tetragonal TaI₄ (tantalum tetraiodide) [P4/mcc] by PBE -> cell volume V 507.6 Å³, number of atoms in the cell 10
Al3GaN4 [Amm2] by r2SCAN -> cell volume V 177.5 Å³, number of atoms in the cell 16, volume per atom 11.09 Å³
Mn3F10 [Cmmm] by r²SCAN+U -> cell volume V (52 atoms) 678.6 Å³
rhombohedral barium bismuthate by optB88-vdW -> cell volume V (hexagonal axes) 522.2 Å³, number of formula units Z 6